compound, space group, case, method, result, expt.
CaSi2O5 (100) surface, "Pnma, no. 62", -, band alignment in G0W0 (on r²SCAN's bands), surface G₀W₀ ionization energy (IE) of the lowest-energy facet 8.16 eV; electron affinity χ of the lowest-energy surface from G_0W_0 0.19 eV, -
V3HfSi2C2, "P3m1, no. 156", -, PBEsol, N(E) within ~0.2 eV of EF 0.531 states/eV per atom; arithmetic mean of the Voigt and Reuss shear moduli 113.0 GPa; Hill-averaged Young's modulus 286.1 GPa; single-crystal elastic constant C11 299.1 GPa; single-crystal elastic constant C12 135.5 GPa; single-crystal elastic constant C13 159.4 GPa, -
W3Nb2Ti2Si4N13, "P3m1, no. 156", -, PBEsol, atomic volume 11 Å3/atom, -
NbO2, I4/mmm, -, r²SCAN+rVV10, ρ 5.11 g/cm3; energy relative to competing phases 141 meV per atom; E_coh per atom 6.85 eV/atom; DOS at the Fermi level 0.41 per eV per atom, "NbO2 (I41/a): density 5.9 g/cm³ (X-ray); NbO2 (tetragonal, I41/a): cohesive energy 6.9272 eV per atom (0 K)"
SnMgRb2Te4, "I-42m, no. 121", -, r²SCAN+rVV10 shifted to the HSE06 gap, ordinary-ray index of refraction at a wavelength of 589 nm 2.70; refractive index for 589 nm light polarised parallel to the c-axis 3.02, -
FrSbCl6, "C2/c, no. 15", -, r²SCAN+rVV10, density of states effective mass for electrons 1.8 m₀; effective conduction band density of states (300 K) 6.1e+19 cm⁻³; energy separation to the next conduction band 0.00 eV; mh* 5.8 m₀; valence band DOS mass 5.6 m₀; VB effective density of states at 300 K 3.3e+20 cm⁻³, -
TaGaMnO6, "P4_2nm, no. 102", -, r²SCAN+U, density of states effective mass for electrons 1.0 m₀; effective conduction band density of states (300 K) 2.5e+19 cm⁻³; energy offset of the next same-spin conduction band 0.25 eV; mh* 1.7 m₀; valence band DOS mass 1.7 m₀; VB effective density of states at 300 K 5.7e+19 cm⁻³, -
In3ZrSc4, "I4/mmm, no. 139", -, r2SCAN, imaginary dielectric function ε2 (interband only) at 3 eV 11; imaginary dielectric function ε2 (interband only) at 5 eV 9.0, -
Sn2CdPbTe4, "Pmmm, no. 47", -, LDA, highest Γ-point phonon frequency of the simulation cell 118.4 cm^-1, -
PdCa3Ba (10-10) surface, "P6_3/mmc, no. 194", film thickness 14.1 Å, PBEsol, specific surface energy 0.4 J m⁻², -
YAg3Se3, R-3, electrons, HSE06 + SOC, peak thermoelectric power factor per relaxation time at 300 K 1.7 ×10¹⁰ W/(m K² s); peak thermoelectric power factor per relaxation time at 600 K 4.7 ×10¹⁰ W/(m K² s); peak thermoelectric power factor per relaxation time at 900 K 8.3 ×10¹⁰ W/(m K² s), -
GaPdV6, "Pm-3, no. 200", -, r2SCAN, modulus of elasticity in shear 84.4 GPa; elastic modulus 215 GPa; Poisson's coefficient ν 0.27; ρ 7.26 g/cm3; B 157 GPa; universal anisotropy index A^U 0.28, -
ScCsP2Se3S4, "C2, no. 5", -, r²SCAN+rVV10, ΔHf -0.9 eV/atom, -
NbKS6, "Cc, no. 9", -, r2SCAN, NN S–S separation 2.05 angstrom; dNN(Nb–S) 2.49 angstrom; dNN(K–S) 3.28 angstrom, -
TaZrHfSe6, "P3m1, no. 156", -, r²SCAN+D3(BJ), ΔHf -1.3 eV/atom, -
LiLuTe2, R-3m, "(11-20) surface, 14.7 Å film", PET-OMAD-S (machine-learned potential), specific surface energy 0.5 J m⁻², -